DFT results

## Ti₂CoLiO₆ (R3, no. 146)
r2SCAN+rVV10 results
unit cell volume (hexagonal axes): 281.1 Å³
number of formula units Z: 3

## Hf4C (Pm-3m)
DFT-HSE06 results
unit cell volume: 95.54 Å³
number of atoms in the cell: 5